First-principles data

1. Ru3Rh5 (Pmm2): DFT (r2SCAN) V/N 14 Å3/atom